Computed values

Task: estimate the r2SCAN result for monoclinic SnSiGe2C [Cm, no. 8].
Answer: unit-cell volume (Z = 4) 386.8 Å³ and volume per atom 19.34 Å³

Task: estimate the PET-OMAD-S (machine-learned potential) result for Ta2W3Ge5Si5 [Cm].
Answer: volume of the unit cell 435.8 Å³, number of atoms in the cell 30 and volume per atom 14.53 Å³

Q: What does r2SCAN give for tetragonal Re2Ta4GeB [P4/mmm, no. 123]?
A: The volume of the conventional unit cell is 123.4 Å³ and the number of formula units Z is 1.

Q: What does PBEsol give for orthorhombic SnAg2BaSe4 [I222, no. 23]?
A: The cell volume V is 435.0 Å³ and the number of atoms in the cell is 16.

Task: estimate the GFN1-xTB (tight binding) result for nevskite (BiSe) [P-3m1, no. 164].
Answer: cell volume V (12 atoms) 320.4 Å³

Q: What does HISS give for orthorhombic Bi2AlIn [Pmmn, no. 59]?
A: The unit cell volume is 218.9 Å³, the number of formula units Z is 2 and the volume per atom is 27.36 Å³.

Task: estimate the r2SCAN result for Sr2Mg2Zn2Si3Ge [C2].
Answer: unit-cell volume 417.9 Å³ and number of formula units Z 2

Q: What does r2SCAN+rVV10 give for tetragonal InCd2LiTe4 [I-42m, no. 121]?
A: The volume of the conventional unit cell is 537.4 Å³ and the number of formula units Z is 2.

Q: What does r2SCAN give for orthorhombic Pt4TiZr2Hf [Pmm2, no. 25]?
A: The cell volume V is 146.8 Å³, the number of formula units Z is 1 and the volume per atom is 18.35 Å³.

Task: estimate the r2SCAN result for Sc3B5N8 [Cm].
Answer: volume of the unit cell 303.3 Å³ and number of formula units Z 2

Q: What does AM05 give for tetragonal SrBr2 [P42/mnm, no. 136]?
A: The volume of the conventional unit cell is 236.9 Å³ and the number of atoms in the cell is 6.

Q: What does LDA give for tetragonal GeBi2Se4 [I-4m2, no. 119]?
A: The volume of the unit cell (Z = 2) is 366.3 Å³.

Task: estimate the r2SCAN result for tetragonal Ga5Pd2MgCa2 [P4/mbm, no. 127].
Answer: volume of the conventional unit cell 378.0 Å³ and number of atoms in the cell 20

Task: estimate the r2SCAN result for orthorhombic WNbAlMgN4 [Pbcm, no. 57].
Answer: conventional cell volume 305.3 Å³ and number of atoms in the cell 32

Q: What does PET-MAD-S 1.6 (machine-learned potential) give for rhombohedral AlF3?
A: The cell volume V (hexagonal axes, Z = 6) is 257.2 Å³.

Q: What does r2SCAN give for ScTi3S6 [R-3]?
A: The conventional cell volume (hexagonal axes, Z = 3) is 561.3 Å³.

Task: estimate the MS2 result for wurtz-stannite MgCu2SiS4.
Answer: conventional cell volume (Z = 2) 297.1 Å³

Task: estimate the r2SCAN+rVV10 result for full-Heusler SnNi2Hf.
Answer: unit cell volume (Z = 4) 238.9 Å³ and volume per atom 14.93 Å³

Q: What does PBE+D3(BJ) give for ScSbSe2Te [R3m]?
A: The unit cell volume (hexagonal axes) is 393.4 Å³ and the number of formula units Z is 3.

Q: What does PBEsol give for hexagonal AlLa6Te2 [P-62m, no. 189]?
A: The cell volume V is 276.0 Å³ and the number of formula units Z is 1.

Task: estimate the PET-MAD-S 1.6+D3(BJ) (machine-learned potential) result for orthorhombic ZnCu2SiS2Te2 [Fmm2, no. 42].
Answer: unit cell volume (Z = 4) 691.7 Å³

Task: estimate the r2SCAN result for tetragonal Au8Ni4Ca [I4/mmm, no. 139].
Answer: conventional cell volume (26 atoms) 422.8 Å³

Task: estimate the LDA result for BeCd4Te5 [I-4].
Answer: unit cell volume (Z = 2) 597.7 Å³ and volume per atom 29.89 Å³

Q: What does r2SCAN give for BaHfN2 [I-42d]?
A: The unit cell volume is 306.2 Å³ and the number of atoms in the cell is 16.

Task: estimate the LDA result for rhombohedral Zn6CdSe2Te5 [R3m, no. 160].
Answer: unit-cell volume (hexagonal axes) 1116 Å³ and number of atoms in the cell 42

Task: estimate the LDA result for tetragonal V2NbB3 [I4/mmm, no. 139].
Answer: unit cell volume 122.9 Å³ and number of atoms in the cell 12

Q: What does r2SCAN+rVV10 give for CsMn4As3 [P4/mmm]?
A: The cell volume (Z = 1) is 185.2 Å³.

Q: What does r2SCAN give for hexagonal Ga3Sc3Fe2S12 [P63, no. 173]?
A: The unit cell volume (Z = 2) is 863.2 Å³.

Q: What does HSE06+D3 give for dehydroxylated pyrophyllite (Al2Si4O11) [P-1, no. 2]?
A: The unit cell volume (17 atoms) is 221.9 Å³.

Q: What does r2SCAN give for Ta3Nb4B2C6 [R-3m]?
A: The conventional cell volume (hexagonal axes, 45 atoms) is 484.6 Å³.

Q: What does r2SCAN give for hexagonal TlAg2Sb [P-6m2, no. 187]?
A: The unit-cell volume (4 atoms) is 96.76 Å³.

Q: What does PBEsol give for tetragonal TaTl2FrO4 [I-42m, no. 121]?
A: The volume of the conventional unit cell (16 atoms) is 356.5 Å³.